First-principles data

At the r²SCAN+rVV10 with HSE06 band edges level, Mn on Mg's site in MgHg3S4 in P-43m shows a ZPL (e⁻ capture at q = +1) of 1.08 eV, a d_FC (electron capture, initial charge state +1) of 0.34 eV, a mean phonon energy ħω for electron capture at q = +1 of 30 meV and a peak photon energy emitted if electron capture by the +1 charge state is radiative of 0.74 eV.
According to r²SCAN+rVV10 with HSE06 band edges, an O vacancy in Te2O3F2 in P-1, triclinic (site 2i at 0.39 0.15 0.07) (remark: further charges may be stable) has a zero-phonon line (ZPL) for hole capture at q = -2 of 2.92 eV, a Franck-Condon shift d_FC for capture of a hole by a center of charge -2 of 1.09 eV, a mean phonon energy of the q → q + 1 hole-capture transition with q = -2 of 42 meV, a lower bound on the Huang–Rhys factor S for hole capture in charge state -2 of 26.0, a classical barrier for nonradiative hole capture in charge state -2 of 0.77 eV and a vertical emission energy for radiative hole capture by the -2 state of 1.83 eV.
According to r²SCAN+rVV10 with HSE06 band edges, Re on Mo's site in WMoS4 in P-3m1 has a zero-phonon line (ZPL) for hole capture at q = 0 of 0.89 eV, a Franck-Condon shift d_FC for capture of a hole by a center of charge 0 of 0.25 eV, a mean phonon energy of the q → q + 1 hole-capture transition with q = 0 of 22 meV, a lower bound on the Huang–Rhys factor S for hole capture in charge state 0 of 11.3, a classical barrier for nonradiative hole capture in charge state 0 of 0.41 eV and a vertical emission energy for radiative hole capture by the 0 state of 0.64 eV.
At the r²SCAN+rVV10 with HSE06 band edges level, Fe on the Sr site in Sr4As2O in I4/mmm, tetragonal (site 4c at 0 0.5 0) shows a ZPL (e⁻ capture at q = +1) of 1.45 eV, a d_FC (electron capture, initial charge state +1) of 0.51 eV, a mean phonon energy ħω for electron capture at q = +1 of 25 meV, a peak photon energy emitted if electron capture by the +1 charge state is radiative of 0.94 eV and a PL band width W(300 K) for electron capture by the +1 state of 0.40 eV.
According to r²SCAN+rVV10 with HSE06 band edges, Sn on Te's site in TeO2 in C2/c (remark: further charges may be stable) has a ZPL (e⁻ capture at q = 0) of 1.96 eV, a d_FC (electron capture, initial charge state 0) of 1.29 eV, a mean phonon energy ħω for electron capture at q = 0 of 41 meV, a lower bound on the HR factor for electron capture at charge 0 of 31.0, a classical electron capture barrier ΔE_b (initial charge 0) of 0.09 eV and a peak photon energy emitted if electron capture by the 0 charge state is radiative of 0.67 eV.
According to r²SCAN with HSE06 band edges, Sb on the Ge site in Sr2MgGe2O7 melilite has a zero-phonon line (ZPL) for hole capture at q = 0 of 3.42 eV, a Franck-Condon shift d_FC for capture of a hole by a center of charge 0 of 1.60 eV, a mean phonon energy of the q → q + 1 hole-capture transition with q = 0 of 50 meV, a lower bound on the Huang–Rhys factor S for hole capture in charge state 0 of 31.8 and a vertical emission energy for radiative hole capture by the 0 state of 1.82 eV.
According to r²SCAN+rVV10 with HSE06 band edges, H at an interstitial site in S2I2O11 in P21/c, monoclinic (remark: further charges may be stable) has a zero-phonon line (ZPL) for hole capture at q = -1 of 3.09 eV, a Franck-Condon shift d_FC for capture of a hole by a center of charge -1 of 1.06 eV, a vertical emission energy for radiative hole capture by the -1 state of 2.03 eV and a PL FWHM (300 K, hole capture, initial charge -1) of 0.64 eV.
At the r²SCAN with HSE06 band edges level, F on S's site in chalcopyrite AgAlS2 in I-42d shows a zero-phonon line (ZPL) for hole capture at q = -1 of 1.83 eV, a Franck-Condon shift d_FC for capture of a hole by a center of charge -1 of 0.64 eV, a mean phonon energy of the q → q + 1 hole-capture transition with q = -1 of 27 meV, a lower bound on the Huang–Rhys factor S for hole capture in charge state -1 of 23.7, a classical barrier for nonradiative hole capture in charge state -1 of 0.55 eV and a vertical emission energy for radiative hole capture by the -1 state of 1.19 eV.
According to r²SCAN+rVV10 with HSE06 band edges, a Se-on-Bi antisite defect in LaBi3Se6 in P21/m, monoclinic (site 2e at 0.97 0.25 0.69) (remark: further charges may be stable) has a ZPL (e⁻ capture at q = +1) of 0.83 eV, a d_FC (electron capture, initial charge state +1) of 0.50 eV, a mean phonon energy ħω for electron capture at q = +1 of 14 meV, a lower bound on the HR factor for electron capture at charge +1 of 36.4 and a classical electron capture barrier ΔE_b (initial charge +1) of 0.05 eV.
According to r²SCAN+rVV10 with HSE06 band edges, an Al interstitial in Al4SnSe7 in Pc, monoclinic (remark: further charges may be stable) has a ZPL (e⁻ capture at q = +2) of 2.17 eV, a d_FC (electron capture, initial charge state +2) of 0.58 eV, a mean phonon energy ħω for electron capture at q = +2 of 25 meV, a classical electron capture barrier ΔE_b (initial charge +2) of 1.10 eV, a peak photon energy emitted if electron capture by the +2 charge state is radiative of 1.60 eV and a PL band width W(300 K) for electron capture by the +2 state of 0.42 eV.
According to r²SCAN with HSE06 band edges, a Ca-on-Al antisite defect in dmitryivanovite (CaAl2O4) (site 4e at 0.3 0.1 0.89) has a ZPL (e⁻ capture at q = 0) of 4.61 eV, a mean phonon energy ħω for electron capture at q = 0 of 60 meV, a lower bound on the HR factor for electron capture at charge 0 of 26.3, a classical electron capture barrier ΔE_b (initial charge 0) of 1.46 eV and a peak photon energy emitted if electron capture by the 0 charge state is radiative of 3.03 eV.
According to r²SCAN with HSE06 band edges, Sb on the Ge site in olivine-type Ca2GeO4 has a zero-phonon line (ZPL) for hole capture at q = 0 of 3.41 eV, a Franck-Condon shift d_FC for capture of a hole by a center of charge 0 of 1.67 eV, a mean phonon energy of the q → q + 1 hole-capture transition with q = 0 of 54 meV, a lower bound on the Huang–Rhys factor S for hole capture in charge state 0 of 30.8 and a vertical emission energy for radiative hole capture by the 0 state of 1.73 eV.
According to r²SCAN with HSE06 band edges, C on the O site in X1-Lu2SiO5 (site 4e at 0.29 0.06 0.3) has a zero-phonon line (ZPL) for hole capture at q = +1 of 3.42 eV, a Franck-Condon shift d_FC for capture of a hole by a center of charge +1 of 2.85 eV, a mean phonon energy of the q → q + 1 hole-capture transition with q = +1 of 32 meV, a lower bound on the Huang–Rhys factor S for hole capture in charge state +1 of 89.4 and a classical barrier for nonradiative hole capture in charge state +1 of 0.03 eV.
According to r²SCAN with HSE06 band edges, Sb on Ge's site in CaGe(BO3)2 in R-3 has a zero-phonon line (ZPL) for hole capture at q = -1 of 4.18 eV, a Franck-Condon shift d_FC for capture of a hole by a center of charge -1 of 1.49 eV, a mean phonon energy of the q → q + 1 hole-capture transition with q = -1 of 75 meV, a lower bound on the Huang–Rhys factor S for hole capture in charge state -1 of 19.9 and a vertical emission energy for radiative hole capture by the -1 state of 2.69 eV.
At the r²SCAN with HSE06 band edges level, a F vacancy in SrCuSF in P4/nmm, tetragonal shows a zero-phonon line (ZPL) for hole capture at q = 0 of 2.03 eV, a Franck-Condon shift d_FC for capture of a hole by a center of charge 0 of 0.78 eV, a mean phonon energy of the q → q + 1 hole-capture transition with q = 0 of 24 meV, a lower bound on the Huang–Rhys factor S for hole capture in charge state 0 of 32.2, a classical barrier for nonradiative hole capture in charge state 0 of 0.51 eV and a vertical emission energy for radiative hole capture by the 0 state of 1.25 eV.
According to r²SCAN with HSE06 band edges, Ni on the Zr site in CaZr2TeO8 in Cmmm, orthorhombic has a ZPL (e⁻ capture at q = -1) of 2.04 eV, a d_FC (electron capture, initial charge state -1) of 1.10 eV, a mean phonon energy ħω for electron capture at q = -1 of 66 meV, a lower bound on the HR factor for electron capture at charge -1 of 16.7, a classical electron capture barrier ΔE_b (initial charge -1) of 0.20 eV and a peak photon energy emitted if electron capture by the -1 charge state is radiative of 0.94 eV.
At the r²SCAN+rVV10 with HSE06 band edges level, Cu on the W site in 2H-WSe2 shows a ZPL (e⁻ capture at q = 0) of 0.82 eV, a d_FC (electron capture, initial charge state 0) of 0.05 eV, a peak photon energy emitted if electron capture by the 0 charge state is radiative of 0.76 eV and a PL band width W(300 K) for electron capture by the 0 state of 0.13 eV.
According to r²SCAN with HSE06 band edges, Sb on the Ge site in Lu6Ge4O17 in P2/c, monoclinic (site 4g at 0.28 0.08 0.23) (remark: further charges may be stable) has a zero-phonon line (ZPL) for hole capture at q = -1 of 3.29 eV, a Franck-Condon shift d_FC for capture of a hole by a center of charge -1 of 1.99 eV, a mean phonon energy of the q → q + 1 hole-capture transition with q = -1 of 29 meV, a lower bound on the Huang–Rhys factor S for hole capture in charge state -1 of 69.8, a classical barrier for nonradiative hole capture in charge state -1 of 0.21 eV and a vertical emission energy for radiative hole capture by the -1 state of 1.30 eV.
According to r²SCAN with HSE06 band edges, F on the O site in huntite-type YAl3(BO3)4 (site 9e at 0.15 0 0.5) (remark: further charges may be stable) has a zero-phonon line (ZPL) for hole capture at q = -1 of 5.69 eV, a Franck-Condon shift d_FC for capture of a hole by a center of charge -1 of 1.66 eV, a mean phonon energy of the q → q + 1 hole-capture transition with q = -1 of 100 meV, a classical barrier for nonradiative hole capture in charge state -1 of 2.45 eV, a vertical emission energy for radiative hole capture by the -1 state of 4.04 eV and a PL FWHM (300 K, hole capture, initial charge -1) of 0.98 eV.
According to r²SCAN with HSE06 band edges, F on the O site in Rb4ThMo4O16 in C2/c, monoclinic (site 8f at 0.18 0.29 0.08) has a zero-phonon line (ZPL) for hole capture at q = 0 of 4.14 eV, a Franck-Condon shift d_FC for capture of a hole by a center of charge 0 of 1.62 eV, a mean phonon energy of the q → q + 1 hole-capture transition with q = 0 of 67 meV, a classical barrier for nonradiative hole capture in charge state 0 of 0.98 eV, a vertical emission energy for radiative hole capture by the 0 state of 2.52 eV and a PL FWHM (300 K, hole capture, initial charge 0) of 0.84 eV.
According to r²SCAN with HSE06 band edges, O vacancy in Sr4Hf3SnO12 in P-1 (site 2i at 0.43 0.51 0.75) (remark: further charges may be stable) has a zero-phonon line (ZPL) for hole capture at q = 0 of 2.98 eV, a Franck-Condon shift d_FC for capture of a hole by a center of charge 0 of 1.21 eV, a mean phonon energy of the q → q + 1 hole-capture transition with q = 0 of 51 meV, a lower bound on the Huang–Rhys factor S for hole capture in charge state 0 of 23.6, a classical barrier for nonradiative hole capture in charge state 0 of 0.64 eV and a vertical emission energy for radiative hole capture by the 0 state of 1.77 eV.
According to r²SCAN with HSE06 band edges, C on the O site in AgIn(SO4)2 in C2/m, monoclinic (site 4i at 0.25 0 0.44) has a ZPL (e⁻ capture at q = +1) of 2.79 eV, a d_FC (electron capture, initial charge state +1) of 1.13 eV, a mean phonon energy ħω for electron capture at q = +1 of 86 meV, a classical electron capture barrier ΔE_b (initial charge +1) of 0.61 eV, a peak photon energy emitted if electron capture by the +1 charge state is radiative of 1.66 eV and a PL band width W(300 K) for electron capture by the +1 state of 0.76 eV.
According to r²SCAN+rVV10 with HSE06 band edges, an O interstitial in Hg2GeO4 in Fddd, orthorhombic (remark: further charges may be stable) has a ZPL (e⁻ capture at q = +1) of 1.45 eV, a d_FC (electron capture, initial charge state +1) of 1.13 eV, a mean phonon energy ħω for electron capture at q = +1 of 61 meV and a classical electron capture barrier ΔE_b (initial charge +1) of 0.02 eV.
At the r²SCAN with HSE06 band edges level, an Ag vacancy in AgMgAsO4 in I-4, tetragonal (remark: further charges may be stable) shows a ZPL (e⁻ capture at q = 0) of 1.77 eV, a d_FC (electron capture, initial charge state 0) of 1.25 eV, a mean phonon energy ħω for electron capture at q = 0 of 52 meV and a classical electron capture barrier ΔE_b (initial charge 0) of 0.05 eV.
At the r²SCAN with HSE06 band edges level, a Sc vacancy in 2H-CuScO2 in P63/mmc, hexagonal (remark: further charges may be stable) shows a ZPL (e⁻ capture at q = -2) of 2.63 eV, a d_FC (electron capture, initial charge state -2) of 0.54 eV, a mean phonon energy ħω for electron capture at q = -2 of 64 meV, a lower bound on the HR factor for electron capture at charge -2 of 8.4, a classical electron capture barrier ΔE_b (initial charge -2) of 2.01 eV and a peak photon energy emitted if electron capture by the -2 charge state is radiative of 2.09 eV.
According to r²SCAN+rVV10 with HSE06 band edges, an Al-on-Cu antisite defect in AgCuAl2Te4 in I-42m, tetragonal has a ZPL (e⁻ capture at q = +1) of 0.77 eV, a d_FC (electron capture, initial charge state +1) of 0.29 eV, a mean phonon energy ħω for electron capture at q = +1 of 21 meV, a lower bound on the HR factor for electron capture at charge +1 of 13.4, a classical electron capture barrier ΔE_b (initial charge +1) of 0.21 eV and a peak photon energy emitted if electron capture by the +1 charge state is radiative of 0.49 eV.
According to r²SCAN with HSE06 band edges, an O vacancy in wurtzite BeO (remark: further charges may be stable) has a ZPL (e⁻ capture at q = +1) of 5.34 eV, a d_FC (electron capture, initial charge state +1) of 1.72 eV, a mean phonon energy ħω for electron capture at q = +1 of 91 meV, a lower bound on the HR factor for electron capture at charge +1 of 18.9, a classical electron capture barrier ΔE_b (initial charge +1) of 1.90 eV and a peak photon energy emitted if electron capture by the +1 charge state is radiative of 3.62 eV.
According to r²SCAN with HSE06 band edges, a Si-on-S antisite defect in La3AgSiS7 in P63, hexagonal (site 6c at 0.09 0.26 0.52) (remark: further charges may be stable) has a zero-phonon line (ZPL) for hole capture at q = 0 of 1.48 eV, a Franck-Condon shift d_FC for capture of a hole by a center of charge 0 of 0.43 eV, a mean phonon energy of the q → q + 1 hole-capture transition with q = 0 of 25 meV, a lower bound on the Huang–Rhys factor S for hole capture in charge state 0 of 17.3, a classical barrier for nonradiative hole capture in charge state 0 of 0.64 eV and a vertical emission energy for radiative hole capture by the 0 state of 1.05 eV.
According to r²SCAN with HSE06 band edges, Pb vacancy in PbTiO3 in C2/c (remark: further charges may be stable) has a ZPL (e⁻ capture at q = +2) of 2.59 eV and a d_FC (electron capture, initial charge state +2) of 2.08 eV.
At the r²SCAN with HSE06 band edges level, H at an interstitial site in β-SiB3 (remark: further charges may be stable) shows a zero-phonon line (ZPL) for hole capture at q = -1 of 1.66 eV, a Franck-Condon shift d_FC for capture of a hole by a center of charge -1 of 0.06 eV, a vertical emission energy for radiative hole capture by the -1 state of 1.60 eV and a PL FWHM (300 K, hole capture, initial charge -1) of 0.14 eV.
According to HSE06, a P interstitial in CdSiP2 chalcopyrite has a ZPL (e⁻ capture at q = +1) of 1.09 eV and a d_FC (electron capture, initial charge state +1) of 1.17 eV.
According to r²SCAN with HSE06 band edges, an O vacancy in Ba2CaUO6 in C2/m, monoclinic (site 8j at 0.04 0.26 0.31) (remark: further charges may be stable) has a zero-phonon line (ZPL) for hole capture at q = +1 of 2.35 eV, a Franck-Condon shift d_FC for capture of a hole by a center of charge +1 of 0.76 eV, a mean phonon energy of the q → q + 1 hole-capture transition with q = +1 of 66 meV, a lower bound on the Huang–Rhys factor S for hole capture in charge state +1 of 11.5, a classical barrier for nonradiative hole capture in charge state +1 of 0.84 eV and a vertical emission energy for radiative hole capture by the +1 state of 1.60 eV.